At the r2SCAN+rVV10 level, Cd4TeS3 [I-42m] shows a total magnetic moment per formula unit of 0.00 μB.
According to r2SCAN+rVV10, CaMnF6 [R-3m] (remark: another spin order may be lower) has a net magnetic moment of 3.00 μB/formula unit.